Calculated properties

formula & symmetry & case & experiment & theory & remark & result \\
\hline
MgLi4P2 & Cmmm & - & - & r²SCAN+D3(BJ) & - & mean density of states in a window of roughly ±0.2 eV centred on E_F 0.201 states/eV per atom \\
Mg2MnO2(BO3) & Pbam & - & - & r²SCAN+U & without LO-TO splitting & top zone-centre optical mode 1350 1/cm \\
MnCo5MgO12 & P1 & - & - & HSE06 & - & theoretical energy band gap 2.4 eV \\
Tl2O (thallous oxide) & P63mc & - & - & HSE06 with spin-orbit coupling & - & HSE06 Rashba fraction of the CBM spin texture 0.00 % \\
Pu2LiNaS4 & Cmcm & - & - & r²SCAN & - & m_h* along a 7.1 m₀ \\
Ni5HfP2 & Immm & - & - & r²SCAN & - & bulk elastic modulus 211 GPa \\
Al2RuZr & P4/mmm & - & - & r²SCAN & - & 450 nm reflectance 42 %; 550 nm reflectance 37 %; 633 nm reflectance 39 %; 650 nm reflectance 41 % \\
RuYBN & P4/nmm & - & - & r²SCAN & - & electric field gradient V_zz at B -1.12 ×10²¹ V/m²; B-site field-gradient asymmetry parameter 0.00; B quadrupolar coupling constant C_Q (absolute value) 1.10 MHz; maximum boron nuclear quadrupole resonance (NQR) frequency 0.549 MHz; electric field gradient V_zz at N -0.67 ×10²¹ V/m²; N-site field-gradient asymmetry parameter 0.00 \\
CuZn(110) on TiSi(210) (FeB structure) & - & - & - & r²SCAN+rVV10 & - & W_sep 2.82 J/m^2; work of adhesion (lesser of the work of separation and twice the metal surface energy) 2.82 J/m^2; contact angle 42 °; interlayer distance at the interface 1.74 angstrom \\
AlRbBr4 & Pnma & - & - & r²SCAN+rVV10 & - & average Bader charge of Rb 0.88 e; average Bader charge of Al 2.37 e; average Bader charge of Br -0.81 e \\
Sc4GdCaO8 (001) surface & Pmn21 & - & - & r²SCAN & - & surface energy 1.2 J/m^2 \\
CrHg2Cs2Br4 & I4/mmm & - & - & r²SCAN+rVV10 & - & energy above the convex hull 30 meV/atom; cohesive energy of the solid 2.66 eV per atom; mass density 5.79 g/cc; formation enthalpy with spin-orbit coupling -1.228 eV per atom \\
Zr2In2MnSe6 & C2/m & - & - & r²SCAN+rVV10 shifted to the HSE06 gap & - & theoretical energy difference ΔE (absorption onset minus band gap) 0.62 eV; optical absorption edge at 10 μm⁻¹ (direct transitions only) 1.53 eV; direct contribution to the absorption coefficient at 589 nm 23 per μm; ideal solar cell efficiency for a 0.5 μm thick absorber with direct absorption only 8.2 % \\
Sc4P3Se & Cmmm & - & - & r²SCAN & - & ΔE_f -1.8 eV per atom \\
Zr2Hf2C & C2/m & - & - & PBEsol & - & bulk elastic modulus 122 GPa \\
WV3 & Immm & - & - & r²SCAN & - & single-crystal elastic constant C44 80.9 GPa; single-crystal elastic constant C55 37.3 GPa; single-crystal elastic constant C66 30.6 GPa \\
Ir2WTi3 & Cmmm & - & - & r²SCAN & - & average Bader charge of Ti 1.43 e; average Bader charge of W -0.87 e; average Bader charge of Ir -1.71 e \\
Ga4Cu9Sr & I4/mcm & - & - & r²SCAN & - & free-carrier plasma frequency 4.19 eV; Fermi velocity v_F (rms) 4.63 ×10⁵ m/s; product of electrical resistivity ρ and carrier mean free path λ 14.2 ×10⁻¹⁶ Ω m²; lowest Drude plasma frequency 3.94 eV; highest plasma frequency ω_p in any direction 4.65 eV; product of bulk resistivity and mean free path (ρ_0λ) along the optimal axis 12.4 ×10⁻¹⁶ Ω m² \\
RbVCl3 & P63/mmc & - & ordered moment 2.3 μB (for V, extrapolated to 0 K) & mTASK & not the ground state & largest single-site spin moment (m_max) 2.788 μB \\
BaPdZrTe3 & P21/m & - & - & r²SCAN+rVV10 & - & Pd quadrupolar coupling constant C_Q (absolute value) 32.5 MHz; maximum palladium nuclear quadrupole resonance (NQR) frequency 9.39 MHz; electric field gradient V_zz at Zr -4.12 ×10²¹ V/m²; Zr-site field-gradient asymmetry parameter 0.41; Zr quadrupolar coupling constant C_Q (absolute value) 17.5 MHz; maximum zirconium nuclear quadrupole resonance (NQR) frequency 5.10 MHz \\
Y3Sb2S & P-3m1 & - & - & HSE03 & - & theoretical energy band gap 0.0 eV \\
CuInP2Se6 (copper indium selenophosphate) & P-31c & - & - & r²SCAN+rVV10 & - & ratio of bulk to shear moduli (K/G) 2.27; longitudinal sound velocity v_L 3.12 km s⁻¹; transverse elastic wave velocity v_t 1.64 km s⁻¹; v_m 1.84 km s⁻¹; Debye temperature T_D 191 K; κ_L,min 0.44 W/mK \\
ScMg3Ag4 & P4/mmm & - & - & r²SCAN & - & 3d-projected local density of states at the Fermi level per eV per scandium atom 1.38; 4d-projected local density of states at the Fermi level per eV per silver atom 0.042 \\
RuFeCaSi2 & I-4m2 & - & - & r²SCAN & - & bulk elastic modulus 122 GPa \\
AlCa2GeO6 & P21/c & - & - & r²SCAN+rVV10 & the magnetic order is undecided & net magnetization 0.1 μB/atom \\
Ir3LaBa2O12 & R-3m & - & - & r²SCAN & metallic, and in good metals electrons carry most of the heat & ratio of bulk to shear moduli (K/G) 2.26; longitudinal sound velocity v_L 4.81 km s⁻¹; transverse elastic wave velocity v_t 2.54 km s⁻¹; v_m 2.84 km s⁻¹; Debye temperature T_D 351 K; κ_L,min 0.95 W/mK \\
Ca3PuN4 & P2/c & - & - & r²SCAN & - & hole mass parallel to the c-axis 8.3 m₀ \\
quartz (silicon dioxide) & P3221 & Cr replacing Si (Cr_Si) & - & r²SCAN with HSE06 band edges & - & (2−/−) CTL above the VBM 7.53 eV; (2−/−) CTL below the CBM 0.25 eV \\
Zn2Al2Se5 & C2 & As on Se's site & - & r²SCAN, against HSE06's band edges & - & donor ionisation energy (E_C − E_D) 2.03 eV; deepest defect level measured from the nearest band edge 1.34 eV; acceptor energy level E_A measured from the top of the valence band 1.61 eV; classical capture barrier 0.57 eV; peak position of the acceptor luminescence band 1.09 eV \\
cubic trisilicon tetranitride & - & C replacing N (C_N) & - & r²SCAN with HSE06 band edges & - & (−/0) CTL above the VBM 1.85 eV; (−/0) CTL below the CBM 2.90 eV \\
NbTa3C4 & Cmmm & compare: mixture & - & BEEF-vdW against the same mixture relaxed again & - & BEEF-vdW decomposition energy ΔE_d (compound minus competing-phase mixture) 7 meV/atom \\
černýite (CCdTS) & - & Co replacing Cu (Co_Cu), substituted fraction x = 1/8 & - & PBEsol & - & theoretical HOMO-LUMO gap 0.000 eV \\